r²SCAN+U run on Li₅PuO₆ (C2/m, monoclinic) finished: absolute local spin moment on Pu including SOC = 1.11 μ_B